{"formula": "sinoite (Si2N2O)", "case": "nitrogen vacancy neighboring a carbon atom occupying a nitrogen lattice site", "xc": "DFT (r2SCAN)", "remark": "C_N–v_N(0) can rearrange into a lower defect; C_N–v_N can rearrange into a lower defect", "acceptor ionization energy (0/-1) [eV]": 3.20}
{"formula": "V2O5", "sg": "Cmcm, #63", "case": "nitrogen atom occupying an oxygen lattice site, 8f (0, 0.25, 0.57)", "xc": "r2SCAN+rVV10 with HSE06 band edges", "(+3/+2) level relative to the valence band maximum [eV]": 1.95, "(+3/+2) level's depth below the conduction band minimum [eV]": 1.76}